DFT results

Formula, Symmetry, Method, Mass per unit volume [g/cm3], Signed distance to the hull of all other phases (positive above) [meV per atom], Cohesive energy Ec [eV per atom], Fermi-level density of states [per eV per atom]
Rh2VSb, "I4/mmm, No. 139", r2SCAN meta-GGA, 10.33, 3, 5.00, 0.14
Li3Ga, "Fm-3m, No. 225", r2SCAN meta-GGA, 2.36, 27, 2.11, 0.37